[DFT-r2SCAN] HfZrNi4Al2 [#187]: Fermi-level DOS projected onto Hf 5d orbitals (per eV per Hf atom) = 0.79, Fermi-level DOS projected onto Zr 4d orbitals (per eV per Zr atom) = 0.87, Fermi-level DOS projected onto Ni 3d orbitals (per eV per Ni atom) = 0.38, Fermi-level DOS projected onto Al 3p orbitals (per eV per Al atom) = 0.72
[r2SCAN+rVV10] SnSe (100) (Pnma) on top of AlInP2 (100) (P-4m2) [zincblende (110)]: interfacial work of separation = 0.41 J m⁻², shortest interatomic distance across the interface = 2.76 Å, interface dipole potential = -0.50 eV